BiIn2Se4 (I4/m) by r²SCAN+rVV10 -> VB1–VB2 splitting in the spin channel of the VBM 0.27 eV
BaPt2Sn2 (C2/m) by DFT-r2SCAN -> intensity reflection coefficient at 450 nm 38 %, intensity reflection coefficient at 550 nm 48 %, intensity reflection coefficient at 633 nm 56 %, intensity reflection coefficient at 650 nm 56 %
Cu2CdSnSe2S2 (C2), In on Cd's site, in the growth that favours it most by r²SCAN with HSE06 band edges -> ΔEf(q = +1) with the Fermi energy at the VBM -0.33 eV, ΔEf(q = 0) with the Fermi energy at the VBM 0.52 eV
BeNa3H5 (I4/mcm, #140) by DFT-HSE06 -> calculated bandgap 5.0 eV
Y4TeS2 (Cmcm), (012) surface by r²SCAN+rVV10 -> vacuum work function 3.5 eV
HgK3Rb3Br8 (R-3m, #166) by DFT-HSE06 -> calculated minimum direct band gap 3.43 eV, bandgap calculated with spin–orbit coupling (SOC) 3.36 eV, calculated Eg^dir (with SOC) 3.39 eV
Ti3HfO8 (Ia-3, #206) by HSE06, of the electrons alone, at long wavelengths -> refractive index 2.458, birefringence Δn 0.000
RbK2GdP2O8 (P-3m1, #164) by DFT-r2SCAN -> n(Gd 4f) per atom summed over filled states 7.1, normalized first moment of the occupied Gd 4f projected density of states about the VBM -2.44 eV, n(P 3p) per atom summed over filled states 1.1, normalized first moment of the occupied P 3p projected density of states about the VBM -4.74 eV, n(O 2p) per atom summed over filled states 5.1, normalized first moment of the occupied O 2p projected density of states about the VBM -2.46 eV
monolayer PdSe2/Bi(0001) interface by r²SCAN+rVV10 -> unrelaxed work of adhesion 0.415 J/m2, equilibrium interlayer distance deq 2.66 Å, WF of the contact 4.23 eV, shift of the vacuum level caused by the 2D overlayer 0.328 eV
uranyl(VI) iodate (P2_1/c, #14) by r²SCAN shifted to the HSE06 gap with spin–orbit coupling -> refractive index at 589 nm at 58° to the c axis 1.90, principal refractive index at 589 nm (30° from a) 2.07, real part of the refractive index for E ∥ b at 589 nm 2.10
C30H46 (P-1, #2) by r²SCAN+rVV10 -> electron density-of-states effective mass 9.7 m_0, effective density of states in the conduction band at 300 K 7.5e+20 cm^-3, energy difference between the first and second conduction bands 0.16 eV, mh 7.0 m_0, mh* (DOS) 6.6 m_0, Nv at 300 K 4.3e+20 cm^-3
AgSeS2O8 (C2/m) by r²SCAN+rVV10 -> C11 41.0 GPa, C12 13.1 GPa, C13 14.2 GPa, C22 154 GPa, C23 35.0 GPa, C33 45.1 GPa
C3H5NS2 (P-1, #2) by r²SCAN+rVV10 -> ΔEf -0.1 eV per atom
UPb3Tl2Se6 (C2/m, #12) by r²SCAN+rVV10 -> energy above the ground-state hull 18 meV per atom, cohesive energy per atom 3.85 eV per atom, volumetric mass density 8.09 g/cc, formation energy with SOC -0.757 eV per atom
Cu3Be2O5 (P42/mmc) by r²SCAN+U -> largest altermagnetic band splitting 1.16 eV
a-InGaZnO4, Ni_In defect, E_F = E_VBM, μ_Ni = E(fcc Ni), μ_In = E(tetragonal In), energies per atom, average over sites by DFT-r2SCAN (remark: the same calculation in HSE06 failed its lab check; a learned potential made the glass) -> defect formation energy (q = +1) 2.36 eV, defect formation energy (q = 0) 2.49 eV, defect formation energy (q = -1) 3.45 eV
CsRhS2 (R-3m) by r²SCAN shifted to the HSE06 gap -> refractive index perpendicular to the c axis at 589 nm 3.62, RI at 589 nm (along c) 2.78
Ba2NiRhIn6 (R-3m) by DFT-r2SCAN -> distance between the nearest nickel and indium atoms 2.55 Å, distance between the nearest rhodium and indium atoms 2.63 Å, distance between the nearest barium and indium atoms 3.64 Å
AlBiBaO4 (P2_1/m, #11) by DFT-r2SCAN -> energy above the ground-state hull 86 meV per atom, cohesive energy per atom 5.25 eV per atom, volumetric mass density 5.91 g/cc, formation energy with SOC -2.437 eV per atom
BaPt3Cu2 (P6/mmm) by LAK -> density of electronic states g(E) within roughly 0.2 eV on either side of the Fermi level 0.378 states/eV per atom
GaRb2BS4 (Fddd, #70) by r²SCAN+rVV10 -> rubidium electric field gradient (Vzz) -3.14 ×10²¹ V/m², electric field gradient asymmetry η at the rubidium nucleus 0.88, Rb quadrupolar coupling constant CQ (absolute value) 10.1 MHz, highest NQR transition frequency for Rb 5.69 MHz, gallium electric field gradient (Vzz) -3.15 ×10²¹ V/m², electric field gradient asymmetry η at the gallium nucleus 0.12
PuAg3Br7 (Cm, #8) by r²SCAN+U -> energy above the ground-state hull 64 meV per atom, volumetric mass density 4.91 g/cc
niobium(IV) oxide (P2_1/c, #14), hydrogen at an interstitial site by DFT-HSE06 (remark: further charges may be stable) -> ε(+1/-1) − Ev 1.15 eV, Ec − ε(+1/-1) 0.03 eV
(100) diarsenic tritelluride surface (Cmc2_1, #36) by r²SCAN+D4 -> surface energy γ 0.2 J/m2
RbCs2PO4 (Imm2, #44) by DFT-r2SCAN -> energy above the ground-state hull 37 meV per atom, cohesive energy per atom 4.42 eV per atom, volumetric mass density 4.27 g/cc
PtCoCaSi2 (I-4m2, #119) by DFT-HSE06 (remark: doubtful) -> c44 62.56 GPa, Poisson's ratio νH in the Hill approximation 0.253, polycrystalline longitudinal sound velocity 5.192 km s⁻¹, polycrystalline shear wave velocity 2.987 km s⁻¹, Debye temperature derived from elastic moduli 386.4 K
TiCs2TeO6 (Fm-3m, #225) by DFT-HSE06 -> strong optical absorption onset E_onset at 10 μm⁻¹ 3.417 eV, reflectance at 589 nm 16.59 %, refractive index at 589 nm 2.374, imaginary part of the refractive index at 589 nm 0.000, refractive index at 193 nm 1.608, imaginary part of the refractive index at 193 nm 0.480
Sc2RuZn2 (I4/mmm), (101) surface, 12.6 Å film by r²SCAN+SOC -> calculated bandgap 0.0 eV
Al4N3P (Cm, #8) by vdW-DF2 (remark: doubtful: it includes the strain energy of another functional's geometry) -> ΔEf -1.3 eV per atom
Au2SrBa4O8 (I4/mmm, #139) by DFT-HSE06 -> atomic volume 17 Å³ per atom
Al4InN2P3 (R3m, #160) by DFT-HSE06 -> atomic volume 17 Å³ per atom
InPdTiLi (F-43m, #216) by PET-OMAD-S (machine-learned potential) (remark: without LO-TO splitting) -> highest phonon wavenumber at q = 0 (without LO–TO splitting) 393 1/cm